When a neutral Ge vacancy in CaCuPtGe2 in I-4m2 (25-atom cell) is calculated with DFT (r2SCAN), the mean density of states in a window of roughly ±0.4 eV centred on EF is 0.397 states/eV per atom. We ran r2SCAN+rVV10 on Bi2 Ca1 Cd1 Cs2 in P-4m2, no. 115 and found that its in-plane (ab) hole effective mass is 0.55 mₑ and its hole effective mass along c is 2.9 mₑ. We ran hybrid DFT (HSE06) on Ge1 La1 Pd2 Si1 in I4mm, no. 107 and found that its C33 is 186.9 GPa, its C44 is 61.29 GPa, its VRH Poisson's ratio is 0.309, its speed of sound (longitudinal, polycrystalline) is 4.883 km/s, its aggregate shear-wave velocity VS is 2.569 km/s and its elastic Debye temperature θD is 321.8 K. When K2 Li1 O12 Pu3 in R-3m, no. 166 is calculated with DFT (r2SCAN), the electron DOS effective mass is 3.5 mₑ, the electron effective density of states (Nc) at room temperature is 1.6e+20 cm⁻³, the energy distance to the next-lowest conduction band with the same spin orientation is 0.25 eV, the spin splitting between the conduction band edges is 0.08 eV, the hole eff. mass is 5.3 mₑ and the m*_DOS,h is 4.0 mₑ. We ran DFT (r2SCAN) on Pt1 Ru1 Sc1 Y1 in P4mm, no. 99 and found that its Vzz at the Y nucleus is 0.58 ×10²¹ V/m², its quadrupole asymmetry parameter for yttrium is 0.00, its Vzz at the Sc nucleus is 1.77 ×10²¹ V/m², its quadrupole asymmetry parameter for scandium is 0.00, its magnitude of CQ(Sc) is 9.40 MHz and its highest NQR transition frequency for Sc is 2.02 MHz. When electron carriers in SrTeO4 (strontium tellurate) in Pbcn, no. 60 is calculated with HSE06+SOC, the thermopower at room temperature for a doping level of 1e+18 cm⁻³ is -415 μV K⁻¹, the thermopower at room temperature for a doping level of 1e+19 cm⁻³ is -223 μV K⁻¹ and the thermopower at room temperature for a doping level of 1e+20 cm⁻³ is -76 μV K⁻¹. We ran DFT (r2SCAN) on Pd2Si on BAs(001) and found that its areal energy density of the interface is 0.82 J/m^2. When Br6 Li1 Na1 Zn2 in C2/c, no. 15 is calculated with r2SCAN+rVV10, the average volume per atom is 26.8 A^3/atom. We ran r2SCAN+rVV10 on MoO3(100) [Pnma] with a SnTe(110) [Fm-3m] overlayer and found that its separation work is 0.341 J/m^2, its shortest nearest-neighbor distance across the interface is 2.39 Å and its interface dipole (ID) is -1.85 eV. We ran DFT (r2SCAN) on La6Ag5Al in Cmmm and found that its volume-specific absorption cross-section σ_abs/V of a small sphere in H₂O (400–700 nm) is 25 μm²/μm³ and its volume-specific absorption cross-section σ_abs/V of a small sphere in H₂O (700–1350 nm) is 6.3 μm²/μm³. When Cu2GeTeSe2 in Imm2 is calculated with HSE06 with spin-orbit coupling, the ΔEg (smallest vertical gap minus band gap, HSE06 with SOC) is 0.10 eV and the HSE06 band gap reduction due to spin-orbit coupling is 0.06 eV. We ran DFT (r2SCAN) on the (110) surface of ZrNbO4 in I41md (ending in 2 O over ZrNb) and found that its sphere-integrated magnetisation of the outermost niobium atoms is 0.16 Bohr magnetons. We ran r2SCAN+rVV10 and r2SCAN on C4H6AgN3 in I-42d, no. 122 and found that its frequency ω of the strongest infrared-active mode is 1420 cm-1, its intensity of the strongest IR band is 268 km/mol, its total IR intensity is 965 km/mol and its highest infrared-active longitudinal optical mode frequency is 3128 cm-1. When Al2 Fe1 Rh1 in I4/mmm, no. 139 is calculated with DFT (r2SCAN), the Vzz at the Fe nucleus is -4.16 ×10²¹ V/m², the quadrupole asymmetry parameter for iron is 0.00, the Vzz at the Rh nucleus is 4.00 ×10²¹ V/m², the quadrupole asymmetry parameter for rhodium is 0.00, the Vzz at the Al nucleus is -0.47 ×10²¹ V/m² and the quadrupole asymmetry parameter for aluminum is 0.00. We ran DFT (r2SCAN) on Sn2Pb3Se2Te3 in R3m and found that its average volume per atom is 31.6 A^3/atom. When holes in AgCu2PS4 in I-42m is calculated with r2SCAN+SOC, the thermopower at 600 K for a doping level of 1e+18 cm⁻³ is 790 μV K⁻¹, the thermopower at 600 K for a doping level of 1e+19 cm⁻³ is 591 μV K⁻¹, the thermopower at 600 K for a doping level of 1e+20 cm⁻³ is 394 μV K⁻¹ and the thermopower at 600 K for a doping level of 1e+21 cm⁻³ is 203 μV K⁻¹. We ran DFT (r2SCAN) on Al2 F11 Sr2 Tl1 in I4/mmm, no. 139 and found that its Vzz at the Tl nucleus is -3.89 ×10²¹ V/m², its quadrupole asymmetry parameter for thallium is 0.00, its Vzz at the Sr nucleus is -1.04 ×10²¹ V/m², its quadrupole asymmetry parameter for strontium is 0.00, its magnitude of CQ(Sr) is 7.66 MHz and its highest NQR transition frequency for Sr is 1.28 MHz. When La1 Na1 O4 V1 in P4/nmm, no. 129 (-2.25% [001] uniaxial strain) is calculated with DFT (r2SCAN) (remark: not the ground state), the avg. transverse strain εT is 0.829 %. We ran AMSET without the carriers' screening of phonons (r2SCAN's bands fitted to HSE06's, with spin-orbit coupling) on Al4SiC4 in P63mc and found that its Fröhlich scattering fraction for holes in the impurity-free crystal at 900 K is 87 %, its best-to-worst-axis S²σ ratio at 900 K from AMSET, at the hole concentration that maximises the best-axis S²σ is 9.4, its doping-optimised p-type AMSET power factor along the most favourable axis at 900 K is 17.4 μW/(cm K²), its electrical conductivity σ computed with AMSET for 10¹⁹ cm⁻³ hole doping at 900 K is 5 S/cm and its hole mobility at p = 10¹⁹ cm⁻³ and 900 K (AMSET) is 3 cm²/(V s). When O6 Pt1 Sr1 Te1 in P312, no. 149 is calculated with DFT (PBEsol), the C33 is 110.8 GPa, the C44 is 43.56 GPa, the VRH Poisson's ratio is 0.309, the speed of sound (longitudinal, polycrystalline) is 5.027 km/s, the aggregate shear-wave velocity VS is 2.641 km/s and the elastic Debye temperature θD is 363.2 K. When Sr2NiRhO6 in I4/m is calculated with r2SCAN+U, the electron DOS effective mass is 11 mₑ, the electron effective density of states (Nc) at room temperature is 8.8e+20 cm⁻³, the energy distance to the next-lowest conduction band with the same spin orientation is 0.00 eV, the hole eff. mass is 4.0 mₑ, the m*_DOS,h is 12 mₑ and the Nv at room temperature is 1e+21 cm⁻³. We ran r2SCAN+U on In2 Ni1 O6 Sn1 in R3, no. 146 (at a temperature of 600 K) and found that its lattice thermal conductivity κL in the a direction is 5.2 W m⁻¹ K⁻¹, its lattice thermal conductivity along the b axis is 5.2 W m⁻¹ K⁻¹ and its κ_lat (c axis) is 5.1 W m⁻¹ K⁻¹. When KSnAs in P63mc is calculated with DFT (r2SCAN), the n (E ⊥ c) is 3.164 and the index of refraction for c-polarized light is 2.493. We ran r2SCAN+U on O12 V5 in P21/c, no. 14 (remark: without LO-TO splitting) and found that its highest optical phonon frequency at Γ is 1023 cm-1. We ran r2SCAN, from the Fermi surface on C11b molybdenum digermanide and found that its average plasma frequency is 2.21 eV. We ran DFT (r2SCAN) on CaTi(SO4)3 in R3c and found that its Pugh's ratio B/G is 2.55, its speed of longitudinal sound waves is 6.18 km/s, its transverse speed of sound is 3.13 km/s, its Debye-averaged speed of sound is 3.51 km/s, its ΘD is 428 K and its κ_min is 1.2 W m⁻¹ K⁻¹. When the (100) surface of MgPtSi in Pnma (ending in Mg over Pt) is calculated with DFT (r2SCAN), the outward displacement of the outermost Mg atoms relative to the slab centre is -0.33 Å. When Rb2ThSnTe4 in P2/m is calculated with r2SCAN+rVV10, the electron DOS effective mass is 1.3 mₑ, the electron effective density of states (Nc) at room temperature is 3.8e+19 cm⁻³, the gap to the next-higher conduction band is 0.56 eV, the hole eff. mass is 0.74 mₑ, the m*_DOS,h is 1.1 mₑ and the Nv at room temperature is 2.9e+19 cm⁻³. We ran r2SCAN+rVV10 on Pbcn Mo2C(101) on Im-3m V(111), fit 2 and found that its separation work is 5.87 J/m^2, its shortest nearest-neighbor distance across the interface is 1.94 Å and its work function difference (Mo2C minus V) is 0.110 eV. We ran r2SCAN with HSE06 band edges on Cd vacancy in MgCdO2 in Cm (site 2a at 0.51 0 0.51, in the growth that favours it most) and found that its E_form (EF at midgap) is 3.95 eV. We ran r2SCAN+rVV10 on Ag2 K1 P1 S4 in I-42m, no. 121 and found that its G-modulus is 16 GPa and its elastic modulus is 42 GPa. We ran DFT (LDA) on SrZrNi2Sb2 in R3m and found that its average volume per atom is 20.6 A^3/atom.